First-principles data

Formula & Symmetry & System & Method & Remark & Result \\
\hline
Ag$_{3}$Ga$_{4}$ & P-1, #2 & - & DFT (r2SCAN) & - & plasma energy ħω_p 6.65 eV; Fermi velocity v$_{F}$ (rms) 10.5 ×10⁵ m/s; figure of merit ρ$_{0λ}$ 12.2 ×10⁻¹⁶ Ω m²; ω$_{p}$,min 5.88 eV; largest intraband plasma frequency 7.06 eV; product of resistivity and electron mean free path along the most favourable axis 10.5 ×10⁻¹⁶ Ω m² \\
InGa$_{5}$Te$_{4}$S$_{2}$ & Cm, #8 & 2D form, 3-layer & DFT (LDA) & doubtful & conduction band minimum below the vacuum level 4.48 eV \\
Ca2FeSbO6 & P21/m & - & hybrid DFT (HSE06) & - & computed VBM–CBM gap 3.67 eV \\
SrMg$_{2}$Ag & Cmcm, #63 & - & DFT (r2SCAN) & - & interband ε$_{2}$ at 0.5 eV 83; interband ε$_{2}$ at 0.75 eV 40; interband ε$_{2}$ at 1 eV 35; interband ε$_{2}$ at 1.25 eV 19; interband ε$_{2}$ at 1.5 eV 11; interband ε$_{2}$ at 2 eV 14 \\
BaCa2Al & Cmcm & on the lattice of BaCa2Sn & hybrid DFT (HSE06) & - & computed VBM–CBM gap 0.00 eV \\
SrTa$_{2}$O$_{3}$(PO$_{4}$)$_{2}$ & R-3m, #166 & electron carriers & r2SCAN+SOC & - & thermopower S with 1e+18 carriers/cm³ at 900 K -710 μV/K; thermopower S with 1e+19 carriers/cm³ at 900 K -513 μV/K; thermopower S with 1e+20 carriers/cm³ at 900 K -323 μV/K; thermopower S with 1e+21 carriers/cm³ at 900 K -176 μV/K \\
BaLa$_{2}$ZnO$_{5}$ & I4/mcm, #140 & calculated at 300 K & DFT (r2SCAN) & - & lattice thermal conductivity κ$_{L}$ in the a direction 2.4 W m-1 K-1; κ$_{lat}$ (b axis) 2.4 W m-1 K-1; κ$_{L}$ along c 2.8 W m-1 K-1 \\
Zr$_{3}$CuAu$_{2}$Ga$_{3}$Sn$_{3}$ & P-1, #2 & (010) in-plane biaxial strain of -3% & DFT (PBEsol) & - & lowest zone-centre optic mode frequency (negative when imaginary) 40.32 cm-1 \\
C13H9Cl2NO3S & P-1 & - & r2SCAN+rVV10 & - & magnitude of the S quadrupole coupling constant 9.64 MHz; highest ν$_{NQR}$(S) 4.83 MHz \\
calcium orthostannate (Ca$_{2}$SnO$_{4}$) & Pbam, #55 & positive charge carriers (holes) & r2SCAN+SOC & - & max. power factor/τ (T = 300 K) 33 ×10¹⁰ W/(m K² s); max. power factor/τ (T = 600 K) 45 ×10¹⁰ W/(m K² s); max. power factor/τ (T = 900 K) 46 ×10¹⁰ W/(m K² s) \\
GaNbO4 & F-43m & - & DFT (PBEsol) & - & static ε$_{r}$ 4.2 \\
ordered AuAlSe$_{1.5}$Te$_{0.5}$ & C2, #5 & - & WC & doubtful & directionally averaged hole effective mass (harmonic mean) 0.381 m0 \\